tetragonal MnCoGa [I4mm, no. 107] was studied in HSEsol, where its total spin moment equals 5.17 μB/formula unit.
Within r2SCAN, tetragonal Sr₁₁As₆O₂ [P-4m2, no. 115] is found to have a total magnetic moment per formula unit of 0.00 μB.
ScHf2Sb [Cmcm] was studied in r2SCAN, where its magnetic moment per formula unit equals 0.00 μB.
Within r2SCAN+rVV10, tetragonal CoCu₂SiSe₄ [I-42m, no. 121] (remark: not the ground state) is found to have a magnetic moment per formula unit of 3.00 μB.
orthorhombic Co₂IrO₄ [Pmn2₁, no. 31] was studied in r2SCAN+U, where its total magnetic moment per formula unit equals 0.00 μB.
tetragonal Li₆MgTe₄ [P-4m2, no. 115] was studied in r2SCAN, where its net magnetic moment equals 0.00 μB per formula unit.
Within r2SCAN+rVV10, rhombohedral perovskite lanthanum gallate is found to have a magnetic moment of 0.00 μB per formula unit.
tetragonal Li₂RuF₆ [P4₂/mnm, no. 136] was studied in r2SCAN, where its net magnetic moment equals 0.00 μB per formula unit.
Within rev-vdW-DF2, delta-Pd2Al3 [P-3m1] is found to have a magnetic moment of 0.00 μB/formula unit.
Within r2SCAN, tetragonal Sm₂HgGe₂ [P4/mbm, no. 127] (remark: 4f moments left out) is found to have a magnetic moment of 0.00 μB/formula unit.
Hf3Zn2Ga10Al [P4mm] was studied in r2SCAN+rVV10, where its magnetic moment equals 0.00 μB/formula unit.
Within PBEsol, Ta3CoAu2Zn6 [Cmmm] (remark: not the ground state) is found to have a magnetic moment per formula unit of 1.14 μB.
monoclinic AlSbO₄ (aluminum antimonate) [P2/c, no. 13] was studied in r2SCAN, where its magnetic moment per formula unit equals 0.00 μB.
monoclinic Hg₂SO₄ (mercurous sulfate) [P2/c, no. 13] was studied in r2SCAN+D4, where its net magnetic moment equals 0.00 μB per formula unit.
triclinic MnCr₅O₁₆ [P-1, no. 2] was studied in r2SCAN+U, where its total spin moment equals 1.00 μB/formula unit.
Within r2SCAN+rVV10, L21 MnRh₂Sn (remark: other calculations of this phase find no net moment) is found to have a total magnetic moment per formula unit of 5.04 Bohr magnetons.
hexagonal WRe₆B₃ [P6₃mc, no. 186] was studied in r2SCAN, where its total magnetic moment per formula unit equals 0.00 Bohr magnetons.
Within r2SCAN, tetragonal LaNiSi [I4₁md, no. 109] is found to have a magnetic moment of 0.00 μB per formula unit.
double perovskite La₂CoRuO₆ was studied in r2SCAN+U, where its total magnetic moment per formula unit equals 0.00 μB.
Within r2SCAN+rVV10, rhombohedral Ga₅Se₇ [R-3, no. 148] is found to have a magnetic moment of 0.00 μB per formula unit.
Within PBE, Y3Co13Si2 [P6/mmm] (remark: another spin order may be lower) is found to have a net moment per formula unit of 14.53 μB.
Within r2SCAN, rhombohedral Y₂Fe₂C [R-3m, no. 166] is found to have a total magnetic moment per formula unit of 0.00 Bohr magnetons.
monoclinic FeCo₃Ni₂ [P2/m, no. 10] was studied in PBEsol (remark: another spin order may be lower), where its magnetic moment equals 8.67 μB per formula unit.
Within r2SCAN, Mn5Ni8Sn3 [R-3m] is found to have a magnetic moment per formula unit of 22.94 μB.